When cubic GeTe (Fm-3m, no. 225) is calculated with r2SCAN+rVV10, the ρ is 6.33 g cm⁻³ and the E_coh is 3.30 eV/atom. Experimentally, GeTe (Fm-3m) has a density of 6.19 g/cm³ (β, cubic). Experimentally, GeTe (R3m) has a cohesive energy of 589 kJ/mol (heats of formation).
When Hf2IrTc (P4/mmm, no. 123) is calculated with r²SCAN, the ρ is 15.62 g cm⁻³, the signed distance to the hull of all other phases (positive above) is 24 meV/atom, the E_coh is 7.43 eV/atom and the electronic DOS g(E_F) is 0.27 per eV per atom.
We ran PBEsol, harmonic on AlO4V (Cmcm, no. 63) and found that its softest optical mode frequency at q = 0 in GGA-PBEsol (negative if unstable) is 180 1/cm, its PBEsol wavenumber of the highest mode at q = 0 with no LO-TO correction is 973 1/cm, its PBEsol frequency of the softest cell-doubling mode (negative values denote imaginary modes) is 107 1/cm, its largest imaginary phonon frequency from PBEsol (shown as negative, 0 if none) is 0 1/cm, its maximum lattice vibrational frequency at the PBEsol level is 1039 1/cm and its average phonon wavenumber in GGA-PBEsol is 449 1/cm.
When Br3ClZn (C2/c, no. 15) is calculated with a fit to the RPA's screening (on r2SCAN's bands), the inverse screening length is 1.13 Å⁻¹.